First-principles data

YSF [Pnma], -3% biaxial strain in the (001) plane, other dimensions held; M08-SO; calculated band gap: 6.2 eV
Ca7Ge4Cl28 [P-1]; HSE06; calculated band gap: 5.0 eV
K3AuO [Pm-3m]; HSE06; calculated band gap: 1.5 eV
CrNiP [P-62m]; PBEsol+SOC; calculated band gap: 0.0 eV
Cr3Ge [Pm-3n]; WC; calculated band gap: 0.0 eV; vs observed: band gap = 0 eV (A15, a metal, no gap)
Cs2NaLuI6 [Fm-3m]; r2SCAN+rVV10; calculated band gap: 3.8 eV
K2Be2Si6O15 [Cmc21]; HSE06; calculated band gap: 6.7 eV
BeV2O6 [P2]; HSE06; calculated band gap: 4.3 eV